compound, space group, theory, result
BiSn₂Ca, P4/mmm, r2SCAN+rVV10, energy above the convex hull 74 meV/atom; E_coh 3.32 eV per atom; DOS(E_F) 0.57 per eV per atom; unrenormalized Sommerfeld coefficient γ_0 5.32 mJ/(mol K²); theoretical density 7.29 g cm⁻³; ΔH_f (incl. SOC) -0.392 eV per atom
NaCu2MnBr6, C2/c, r2SCAN+U+rVV10, energy above the convex hull 52 meV/atom; DOS(E_F) 0.53 per eV per atom; unrenormalized Sommerfeld coefficient γ_0 12.6 mJ/(mol K²); theoretical density 4.44 g cm⁻³
AlAuNb₂, I4/mmm, r²SCAN, energy above the convex hull 0.0 meV/atom; E_coh 5.33 eV per atom; DOS(E_F) 0.66 per eV per atom; unrenormalized Sommerfeld coefficient γ_0 6.24 mJ/(mol K²); theoretical density 10.12 g cm⁻³; ΔH_f (incl. SOC) -0.383 eV per atom
PaNp4S10, I4/m, r²SCAN, energy above the convex hull 10 meV/atom; E_coh 5.47 eV per atom; DOS(E_F) 0.36 per eV per atom; unrenormalized Sommerfeld coefficient γ_0 12.8 mJ/(mol K²); theoretical density 7.22 g cm⁻³; ΔH_f (incl. SOC) -1.893 eV per atom
MgCuGa, Pnma, r²SCAN, energy above the convex hull 38 meV/atom; E_coh 3.00 eV per atom; DOS(E_F) 0.29 per eV per atom; unrenormalized Sommerfeld coefficient γ_0 2.04 mJ/(mol K²); theoretical density 5.51 g cm⁻³
CoFeMnSi, F-43m, r²SCAN, energy above the convex hull 160 meV/atom; E_coh 4.54 eV per atom; DOS(E_F) 0.65 per eV per atom; unrenormalized Sommerfeld coefficient γ_0 6.16 mJ/(mol K²); theoretical density 7.30 g cm⁻³
Pa2PBr2, C2/m, r2SCAN+rVV10, energy above the convex hull 20 meV/atom; E_coh 5.48 eV per atom; DOS(E_F) 0.58 per eV per atom; unrenormalized Sommerfeld coefficient γ_0 6.80 mJ/(mol K²); theoretical density 8.05 g cm⁻³; ΔH_f (incl. SOC) -1.444 eV per atom
Sc₅Ca, Cm, r²SCAN, energy above the convex hull 104 meV/atom; E_coh 3.60 eV per atom; DOS(E_F) 0.75 per eV per atom; unrenormalized Sommerfeld coefficient γ_0 10.62 mJ/(mol K²); theoretical density 2.72 g cm⁻³
Rh₄BaSi₄, I4/m, r²SCAN, energy above the convex hull 50 meV/atom; E_coh 5.58 eV per atom; DOS(E_F) 0.36 per eV per atom; unrenormalized Sommerfeld coefficient γ_0 7.74 mJ/(mol K²); theoretical density 7.00 g cm⁻³
ordered Ta₀.₈Nb₀.₂Se₂, R3m, r2SCAN+rVV10, energy above the convex hull 1 meV/atom; E_coh 5.43 eV per atom; DOS(E_F) 0.44 per eV per atom; unrenormalized Sommerfeld coefficient γ_0 3.12 mJ/(mol K²); theoretical density 7.94 g cm⁻³; ΔH_f (incl. SOC) -0.950 eV per atom
YZrCu4, P4/mmm, r²SCAN, energy above the convex hull 87 meV/atom; E_coh 4.36 eV per atom; DOS(E_F) 0.32 per eV per atom; unrenormalized Sommerfeld coefficient γ_0 4.56 mJ/(mol K²); theoretical density 7.38 g cm⁻³
Bi₅InTi₃, P6/mmm, r2SCAN+rVV10, energy above the convex hull 91 meV/atom; E_coh 3.47 eV per atom; DOS(E_F) 0.62 per eV per atom; unrenormalized Sommerfeld coefficient γ_0 13.23 mJ/(mol K²); theoretical density 8.59 g cm⁻³; ΔH_f (incl. SOC) -0.105 eV per atom
Al₂Ga₈Ag₃, C2/m, r²SCAN, energy above the convex hull 123 meV/atom; E_coh 2.86 eV per atom; DOS(E_F) 0.32 per eV per atom; unrenormalized Sommerfeld coefficient γ_0 9.6 mJ/(mol K²); theoretical density 6.55 g cm⁻³
Ag₄SrSb₂, R-3m, r²SCAN, energy above the convex hull 14 meV/atom; E_coh 2.99 eV per atom; DOS(E_F) 0.12 per eV per atom; unrenormalized Sommerfeld coefficient γ_0 2.03 mJ/(mol K²); theoretical density 7.68 g cm⁻³; ΔH_f (incl. SOC) -0.362 eV per atom
AlGaGe, F-43m, r²SCAN, energy above the convex hull 152 meV/atom; E_coh 3.29 eV per atom; DOS(E_F) 0.17 per eV per atom; unrenormalized Sommerfeld coefficient γ_0 1.17 mJ/(mol K²); theoretical density 4.73 g cm⁻³
YCo3H2, R-3m, r²SCAN, energy above the convex hull 201 meV/atom; E_coh 4.03 eV per atom; DOS(E_F) 0.27 per eV per atom; unrenormalized Sommerfeld coefficient γ_0 3.78 mJ/(mol K²); theoretical density 6.90 g cm⁻³
TaV2Te6, C2/m, r2SCAN+rVV10, energy above the convex hull 62 meV/atom; E_coh 4.14 eV per atom; DOS(E_F) 0.28 per eV per atom; unrenormalized Sommerfeld coefficient γ_0 6.03 mJ/(mol K²); theoretical density 7.03 g cm⁻³; ΔH_f (incl. SOC) -0.444 eV per atom
PtPdV₂, Cmmm, r²SCAN, energy above the convex hull 60 meV/atom; E_coh 5.22 eV per atom; DOS(E_F) 0.91 per eV per atom; unrenormalized Sommerfeld coefficient γ_0 8.60 mJ/(mol K²); theoretical density 11.78 g cm⁻³; ΔH_f (incl. SOC) -0.435 eV per atom
Mn₆TbGe₆, P6/mmm, r²SCAN, energy above the convex hull 38 meV/atom; DOS(E_F) 0.26 per eV per atom; unrenormalized Sommerfeld coefficient γ_0 7.9 mJ/(mol K²); theoretical density 8.09 g cm⁻³; net non-4f magnetic moment 0.00 μB per formula unit
GaGd, Cmcm, r²SCAN, energy above the convex hull 0.0 meV/atom; E_coh 4.13 eV per atom; DOS(E_F) 0.65 per eV per atom; unrenormalized Sommerfeld coefficient γ_0 3.06 mJ/(mol K²); theoretical density 7.72 g cm⁻³
Ni3Rh2, R-3m, r²SCAN, energy above the convex hull 43 meV/atom; E_coh 4.93 eV per atom; DOS(E_F) 0.95 per eV per atom; unrenormalized Sommerfeld coefficient γ_0 11.20 mJ/(mol K²); theoretical density 10.44 g cm⁻³
Ti4Ni3Rh, R-3m, r²SCAN, energy above the convex hull 64 meV/atom; E_coh 5.22 eV per atom; DOS(E_F) 1.07 per eV per atom; unrenormalized Sommerfeld coefficient γ_0 20.24 mJ/(mol K²); theoretical density 7.11 g cm⁻³
ZnPd₄Ba₂As₃, P-4m2, r²SCAN, energy above the convex hull 68 meV/atom; E_coh 3.86 eV per atom; DOS(E_F) 0.52 per eV per atom; unrenormalized Sommerfeld coefficient γ_0 12.2 mJ/(mol K²); theoretical density 7.87 g cm⁻³
Ni₂Ti₃Zr₂, C2/m, r²SCAN, energy above the convex hull 55 meV/atom; E_coh 5.18 eV per atom; DOS(E_F) 0.88 per eV per atom; unrenormalized Sommerfeld coefficient γ_0 14.42 mJ/(mol K²); theoretical density 6.19 g cm⁻³